DFT results

Sc3MnN4 (Pm-3m) by r2SCAN → shear modulus 159 GPa, elastic modulus 380 GPa
ZnNiSr (P-6m2) by r2SCAN → shear modulus 23.0 GPa, elastic modulus 60.3 GPa, Poisson's ratio 0.31, ρ_calc 5.27 g/cm³, bulk modulus of elasticity 51.8 GPa, A^U 0.23
K7SrY2B15O30 (R32) by r2SCAN → shear modulus 16.6 GPa, elastic modulus 44.5 GPa, Poisson's ratio 0.34, ρ_calc 2.56 g/cm³, bulk modulus of elasticity 46.1 GPa, A^U 8.1
GaLaBaO4 (P212121) by r2SCAN → shear modulus 49 GPa, elastic modulus 128 GPa
In4Pt4Y (P63/mmc) by r2SCAN → shear modulus 46.2 GPa, elastic modulus 124 GPa, Poisson's ratio 0.34, ρ_calc 12.2 g/cm³, bulk modulus of elasticity 132 GPa, A^U 0.20
Mo6NaSe8 (R-3) by r2SCAN → shear modulus 15.5 GPa, elastic modulus 41.6 GPa, Poisson's ratio 0.34, ρ_calc 6.36 g/cm³, bulk modulus of elasticity 41.5 GPa, A^U 5.7
Zn4MoZr5 (P4/mmm) by r2SCAN → shear modulus 46 GPa, elastic modulus 121 GPa
Sr2CaZn2 (P4/mbm) by r2SCAN → shear modulus 10.4 GPa, elastic modulus 27.5 GPa, Poisson's ratio 0.32, ρ_calc 3.45 g/cm³, bulk modulus of elasticity 25.0 GPa, A^U 0.83